Computed values

1. C2/m Gd3BiO3(100)/F-43m GaAs(110): r²SCAN+rVV10 ideal work of separation 1.20 J m⁻², shortest distance across the interface 1.98 Å, potential step due to the interface dipole -1.27 eV
2. C16H12CoN8 (P-1): r²SCAN+rVV10 energy above hull (E_hull) 222 meV atom⁻¹, cohesive energy 5.21 eV/atom, crystal density 1.61 g cm⁻³
3. lacunar spinel GaMo4S8 (F-43m): revTPSS cell parameter a 9.747 Å; vs experiment: a = 9.73 Å (single crystal, X-ray diffraction)
4. Ag3 Ca2 O6 Ta1 (C2/m): r2SCAN meta-GGA energy separation between the two highest valence bands 0.00 eV
5. Ag1 S1 Se1 Y1 (Cmm2), uniaxially strained by +2.25% along [010]: GGA-PBEsol min. optical phonon freq. at Γ (imag. as negative) 38.95 cm-1
6. CaMg2Sb2 (P-3m1): r²SCAN and r²SCAN+rVV10 maximum polar-mode LO frequency ω_LO 265 cm-1
7. Ti4N3 (I4/mmm): HSE06 hybrid DFT calculated E_gap 0.00 eV
8. Ba2 Hf1 Nb1 Se6 (P4/mmm): r2SCAN meta-GGA DOS within ~0.2 eV of E_F 0.300 states/eV per atom
9. CsZn2AsH2 (Cmcm): r2SCAN meta-GGA density-of-states mass of conduction electrons 2.0 m_e, effective density of states for electrons at room temperature 6.9e+19 cm⁻³, energy distance from the lowest conduction band to the next 0.58 eV, hole effective mass m_h* 1.3 m_e, DOS effective mass m*_DOS (holes) 2.3 m_e, effective density of states for holes at room temperature 8.5e+19 cm⁻³
10. Ba2 Pa1 Pb1 S6 (P2_1/c): r²SCAN+rVV10 plasma frequency 1.30 eV, v_F,rms 2.12 ×10⁵ m/s, ρ·λ 62.9 ×10⁻¹⁶ Ω m², minimum plasma frequency 1.23 eV, ħω_p (max) 1.42 eV, ρ_0λ along the best axis 58.1 ×10⁻¹⁶ Ω m²
11. ordered W0.5Mo0.5S2 (Amm2), n-type conduction: r²SCAN+SOC (remark: The undoped crystal's own electrons and holes change the coefficient by 10 μV/K or more up to 10¹⁸ per cm³ at 900 K, and the second set's often at heavier doping and lower temperature too. Those values hang on the gap, and on giving electrons and holes the same relaxation time. r2SCAN usually makes a gap too narrow. HSE06 gives these bands a gap of 1.49 eV) thermopower S with 1e+18 carriers/cm³ at room temperature -571 uV/K, thermopower S with 1e+19 carriers/cm³ at room temperature -376 uV/K, thermopower S with 1e+20 carriers/cm³ at room temperature -202 uV/K, thermopower S with 1e+21 carriers/cm³ at room temperature -78 uV/K
12. CuAu4Zn2Al (R-3m): r2SCAN meta-GGA (remark: metallic, and in good metals electrons carry most of the heat) Pugh ratio (K/G) 5.89, P-wave velocity V_P 3.57 km s⁻¹, S-wave velocity V_S 1.33 km s⁻¹, average sound speed v_avg 1.51 km s⁻¹, T_Debye 180 K, minimum lattice thermal conductivity κ_min 0.56 W/(m K)